| Compound | Space group | Theory | Result |
|---|---|---|---|
| ordered GaSe0.75S0.25 | Cm | rev-vdW-DF2 | unit-cell volume (16 atoms) 385.6 Å³ |
| KTlBaZn2Si2Te8 | P222 | DFT-HSE06 | unit-cell volume 500.9 Å³; number of formula units Z 1 |
| Pd5Ag2Au4 | P-1 | DFT-r2SCAN | unit-cell volume (11 atoms) 178.4 Å³ |
| AgZn2GaO4 | I-42m | DFT-PBEsol | unit-cell volume (16 atoms) 200.3 Å³ |
| TiRuTeO7 | P21/c | r²SCAN+rVV10 | unit-cell volume 438.8 Å³; number of atoms in the cell 40; volume per atom 10.97 Å³ |
| CoPtNi2Si4 | Pm | SevenNet-l3i5 (machine-learned potential) | unit-cell volume 102.4 Å³; number of atoms in the cell 8 |
| GaAl5Sb6 | P-4m2 | PET-OMAD-S+D3(BJ) (machine-learned potential) | unit-cell volume (Z = 1) 337.0 Å³ |
| barium hexafluorosilicate | Fm-3m | DFT (LDA) | unit-cell volume 602.8 Å³; number of atoms in the cell 32 |